* SrPo (#225): r²SCAN shear modulus 20 GPa, Young's modulus 49 GPa
* Ba₂AlNbO₆ (#225), -2.4% strain applied along the [111] axis: PET-OMat-S+D3(BJ) (machine-learned potential) energy relative to the unstrained cell 7.131 meV/atom, uniaxial stress, positive in tension -7.457 GPa
* Ba₂Ca₃Al₅Si₅ (#187): r²SCAN field gradient Vzz (Ba) -4.21 ×10²¹ V/m², field gradient's asymmetry (Ba) 0.00, quadrupole coupling size (Ba) 24.0 MHz, highest NQR line (Ba) 12.0 MHz
* Mg₂CdTe₃ (#44), temperature: 600, bands: hse06, carriers: electrons, doping: 19: AMSET without the carriers' screening of phonons (r2SCAN's bands fitted to HSE06's, with spin-orbit coupling) Seebeck coefficient with 10¹⁹ electrons per cm³ at 600 K by AMSET -176 μV/K, peak power factor with electrons at 600 K by AMSET 3.7 μW/(cm K²), peak power factor with electrons at 600 K by AMSET along the best axis 3.9 μW/(cm K²), ratio of the best axis's peak power factor with electrons at 600 K by AMSET to the worst axis's at that doping 1.1, peak figure of merit with electrons at 600 K for an assumed lattice 0.19
* Y₃Fe₂Al₃O₁₂ (#230): r2SCAN+U mean phonon frequency (Y) 186 cm-1, mean phonon frequency (Fe) 257 cm-1, mean phonon frequency (Al) 475 cm-1, mean phonon frequency (O) 461 cm-1
* Cr₂MnGe (#111): r²SCAN density 6.46 g/cm³, energy above competing phases 122 meV/atom, cohesive energy 3.48 eV/atom, states at Fermi level 0.30 per eV per atom
* Pd₅Sb₂ (#12): r²SCAN absorption of a small sphere in water (400 to 700 nm) 22 μm²/μm³, absorption of a small sphere in water (700 to 1350 nm) 5.9 μm²/μm³
* Lu₃(SeO₃)₄F (#173): HSE computed band gap 6.2 eV